First-principles data

- cadmium zinc sulfide CdZn2S3 [I-4m2]: rev-vdW-DF2 volume 21.9 Å³/atom
- NaSbSe2 [Cc]: HSE calculated band gap 1.19 eV; vs measured: NaSbSe2 (Fm-3m): band gap = 1.3 eV (298 K, approximate)
- NaCaBi intermetallic [Pnma], temperature: 300: Boltzmann equation in PET-MAD (on a structure that the potential relaxed and DFT didn't) mean lattice thermal conductivity at 300 K by the Boltzmann equation in a learned potential 0.60 W/(m K), lattice thermal conductivity in its best direction at 300 K by the Boltzmann equation in a learned potential 0.70 W/(m K), lattice thermal conductivity in its worst direction at 300 K by the Boltzmann equation in a learned potential 0.50 W/(m K), ratio of the best direction's lattice thermal conductivity to the worst's at 300 K by the Boltzmann equation in a learned potential 1.47, mean lattice thermal conductivity with one isotope of each element at 300 K by the Boltzmann equation in a learned potential 0.60 W/(m K), mean width of the phonons, as a share of their frequency, at 300 K by the Boltzmann equation in a learned potential 5.7 %
- U4FeSi3 [Pm]: r²SCAN (remark: the magnetic order is undecided) largest atomic moment 2.41 μB, magnetisation 0.74 T, size of the spin polarisation at Fermi level 47 %
- lithium titanium vanadium oxide LiTiV2O6 [Cm]: GGA-PBE largest spin moment on one atom 1.664 μB
- lead protactinium oxide Pb3Pa2O8 [I4/mmm]: r²SCAN density 9.56 g/cm³, energy above competing phases 34 meV/atom, cohesive energy 6.02 eV/atom
- AlSb [F-43m], at 6 GPa: PET-OMAD-S (machine-learned potential) longitudinal speed of sound in a polycrystal 4.928 km/s, transverse speed of sound in a polycrystal 2.397 km/s, elastic Debye temperature 269.0 K; vs measured: AlSb (F-43m) at ambient pressure: longitudinal speed of sound = 4.85 km/s (298 K), transverse speed of sound = 2.84 km/s; AlSb (zincblende, F-43m) at ambient pressure: Debye temperature = 295.4 K (from elastic constants, referred to 0 K)
- LiMnPO4 [P-42c]: r2SCAN0 calculated band gap 5.57 eV
- Li2YbIn intermetallic [Fm-3m]: r²SCAN energy of formation -0.33 eV/atom
- holmium ruthenium boride Ho3Ru7B2 [R-3m]: GGA-PBE density 10.92 g/cm³, energy above competing phases 54 meV/atom, states at Fermi level 0.96 per eV per atom
- ordered SrSe0.75S0.25 [Pm-3m]: GGA-PBEsol density 4.421 g/cm³, mean distance to the nearest neighbour 3.075 Å, lattice constant a 6.151 Å, mean distance from S to its 6 nearest neighbours 3.075 Å, mean distance from Se to its 6 nearest neighbours 3.075 Å
- AcNi2 intermetallic [P6/mmm]: GGA-PBE largest atomic moment 0.11 μB, magnetisation 0.04 T, size of the spin polarisation at Fermi level 17 %, lead of parallel spins over the best other order 0.0 meV per magnetic atom
- Zn2Mn3O8 [C2/m]: r2SCAN+U (remark: the magnetic order is undecided) net moment 0.69 μB/atom
- Sb2S3 [C2/m], atomically thin sheet, 1 layer: HSE06@PBE surface ionization energy 6.51 eV
- KNb3O8 [Cmcm]: r2SCAN+rVV10 shear modulus 28 GPa, Young's modulus 74 GPa
- brownmillerite-type Sr2Fe2O5 [Ima2], spins ferromagnetic: GGA-PBE energy of formation -2.20 eV/atom; vs measured: Sr2Fe2O5 (Ima2): formation enthalpy = -2.455 eV/atom (298 K)